| formula | space group | theory | result |
|---|---|---|---|
| Ba2AlRuO6 | Fm-3m, No. 225 | r²SCAN | magnitude of e²qQ/h at the Al site 0.663 MHz; highest Al NQR frequency 0.199 MHz; ruthenium electric field gradient (Vzz) 0.147 ×10²¹ V/m²; EFG asymmetry parameter η at the Ru site 0.00; magnitude of e²qQ/h at the Ru site 1.64 MHz; highest Ru NQR frequency 0.492 MHz |
| Na3Mg2CoO6 | C2/m | r2SCAN+U | magnitude of e²qQ/h at the Co site 177 MHz; highest Co NQR frequency 37.8 MHz |
| K2Al2Si3S10 | Fdd2 | r2SCAN+rVV10 | magnitude of e²qQ/h at the Al site 3.86 MHz; highest Al NQR frequency 1.14 MHz |
| Na4CuAuP2 | C2/m | r²SCAN | magnitude of e²qQ/h at the Cu site 47.1 MHz; highest Cu NQR frequency 24.2 MHz; phosphorus electric field gradient (Vzz) 3.15 ×10²¹ V/m²; EFG asymmetry parameter η at the P site 0.13 |
| ScZn11Al | C2/m, No. 12 | r²SCAN | magnitude of e²qQ/h at the Al site 1.62 MHz; highest Al NQR frequency 0.482 MHz |
| HfTiRu2 | P4/mmm, No. 123 | r²SCAN | magnitude of e²qQ/h at the Ti site 2.64 MHz; highest Ti NQR frequency 0.566 MHz; ruthenium electric field gradient (Vzz) 0.13 ×10²¹ V/m²; EFG asymmetry parameter η at the Ru site 0.00; magnitude of e²qQ/h at the Ru site 1.43 MHz; highest Ru NQR frequency 0.430 MHz |
| ZrCoAl3 | Pnma, No. 62 | r²SCAN | magnitude of e²qQ/h at the Co site 25.4 MHz; highest Co NQR frequency 5.43 MHz |
| Ca2Ga2Sn2O9 | Pbcn | r²SCAN | magnitude of e²qQ/h at the Ga site 11.6 MHz; highest Ga NQR frequency 6.43 MHz; tin electric field gradient (Vzz) 7.99 ×10²¹ V/m²; EFG asymmetry parameter η at the Sn site 0.99 |
| Sc5GeBi4 | I4/m, No. 87 | r2SCAN+rVV10 | magnitude of e²qQ/h at the Bi site 58.0 MHz; highest Bi NQR frequency 9.66 MHz |
| Ba2In4GaSn3 | P-4m2, No. 115 | r²SCAN | magnitude of e²qQ/h at the Ga site 23.6 MHz; highest Ga NQR frequency 11.8 MHz |
| Ca2MgFeO6 | C2/m, No. 12 | r2SCAN+U | magnitude of e²qQ/h at the Mg site 0.782 MHz; highest Mg NQR frequency 0.223 MHz; iron electric field gradient (Vzz) -0.21 ×10²¹ V/m²; EFG asymmetry parameter η at the Fe site 0.62 |
| LaCoZn | C2/m, No. 12 | r²SCAN | magnitude of e²qQ/h at the Co site 50.4 MHz; highest Co NQR frequency 10.6 MHz; zinc electric field gradient (Vzz) 5.16 ×10²¹ V/m²; EFG asymmetry parameter η at the Zn site 0.15; magnitude of e²qQ/h at the Zn site 15.2 MHz; highest Zn NQR frequency 4.54 MHz |
| Mg(ClO3)2·2H2O | P21/c, No. 14 | r2SCAN+rVV10 | magnitude of e²qQ/h at the Cl site 59.6 MHz; highest Cl NQR frequency 29.8 MHz |
| GeBi2Po4 | R-3m, No. 166 | r2SCAN+rVV10 | magnitude of e²qQ/h at the Bi site 37.1 MHz; highest Bi NQR frequency 6.19 MHz |
| Co4Cu | I4/m, No. 87 | r²SCAN | magnitude of e²qQ/h at the Cu site 5.05 MHz; highest Cu NQR frequency 2.53 MHz |
| ZrSbSe4 | C2/m, No. 12 | r2SCAN+rVV10 | magnitude of e²qQ/h at the Sb site 57.2 MHz; highest Sb NQR frequency 17.0 MHz |
| Sr2GdMoO6 | P21/c, No. 14 | r2SCAN+U | magnitude of e²qQ/h at the Gd site 236 MHz; highest Gd NQR frequency 123 MHz; molybdenum electric field gradient (Vzz) 7.83 ×10²¹ V/m²; EFG asymmetry parameter η at the Mo site 0.32; magnitude of e²qQ/h at the Mo site 4.16 MHz; highest Mo NQR frequency 1.23 MHz |
| Sr2MoO4 | Pbca | r2SCAN+U | magnitude of e²qQ/h at the Mo site 4.79 MHz; highest Mo NQR frequency 1.43 MHz |
| K2Na2NpO4 | C2/m, No. 12 | r2SCAN+U | magnitude of e²qQ/h at the Na site 4.26 MHz; highest Na NQR frequency 2.42 MHz |
| NaBiS2 (sodium bismuth sulfide) | R-3m, No. 166 | r²SCAN | magnitude of e²qQ/h at the Bi site 34.4 MHz; highest Bi NQR frequency 5.74 MHz; sulfur electric field gradient (Vzz) -0.181 ×10²¹ V/m²; EFG asymmetry parameter η at the S site 0.00; magnitude of e²qQ/h at the S site 0.304 MHz; highest S NQR frequency 0.152 MHz |
| ScCrPt6 | P4/mmm, No. 123 | r²SCAN | magnitude of e²qQ/h at the Cr site 5.60 MHz; highest Cr NQR frequency 2.80 MHz |
| MgGeF6 (magnesium hexafluorogermanate) | P312, No. 149 | r²SCAN | magnitude of e²qQ/h at the Ge site 4.58 MHz; highest Ge NQR frequency 0.764 MHz; fluorine electric field gradient (Vzz) 15.1 ×10²¹ V/m²; EFG asymmetry parameter η at the F site 0.16 |
| Sc2MgN | Cmcm, No. 63 | r²SCAN | magnitude of e²qQ/h at the N site 0.432 MHz; highest N NQR frequency 0.401 MHz |
| Ba3LaRhO6 | R-3c, No. 167 | r²SCAN | magnitude of e²qQ/h at the La site 197 MHz; highest La NQR frequency 42.2 MHz; rhodium electric field gradient (Vzz) 2.63 ×10²¹ V/m²; EFG asymmetry parameter η at the Rh site 0.00; oxygen electric field gradient (Vzz) 8.90 ×10²¹ V/m²; EFG asymmetry parameter η at the O site 0.18 |
| SrAu9In2 | R-3m, No. 166 | r²SCAN | magnitude of e²qQ/h at the In site 16.5 MHz; highest In NQR frequency 2.74 MHz |
| CsK2PuO5 | Immm, No. 71 | r2SCAN+U | magnitude of e²qQ/h at the K site 2.98 MHz; highest K NQR frequency 1.55 MHz |
| K2BC3N3 | Fdd2 | r²SCAN | magnitude of e²qQ/h at the B site 0.828 MHz; highest B NQR frequency 0.414 MHz |
| Ti2Au6Al | P42/mnm | r²SCAN | magnitude of e²qQ/h at the Al site 3.05 MHz; highest Al NQR frequency 0.890 MHz |
| Ba2Au4Ga3Al | P-4m2, No. 115 | r²SCAN | magnitude of e²qQ/h at the Al site 2.96 MHz; highest Al NQR frequency 0.887 MHz |
| Ba2BiFeSe5 | Pnma | r2SCAN+rVV10 | magnitude of e²qQ/h at the Bi site 356 MHz; highest Bi NQR frequency 59.3 MHz; iron electric field gradient (Vzz) -3.17 ×10²¹ V/m²; EFG asymmetry parameter η at the Fe site 0.55 |
| LaAu4Ge | Cmcm, No. 63 | r²SCAN | magnitude of e²qQ/h at the Ge site 17.0 MHz; highest Ge NQR frequency 2.81 MHz |
| CaLaMnNbO6 | Pc, No. 7 | r2SCAN+U | magnitude of e²qQ/h at the La site 101 MHz; highest La NQR frequency 20.4 MHz; manganese electric field gradient (Vzz) 6.19 ×10²¹ V/m²; EFG asymmetry parameter η at the Mn site 0.10; magnitude of e²qQ/h at the Mn site 49.4 MHz; highest Mn NQR frequency 14.8 MHz |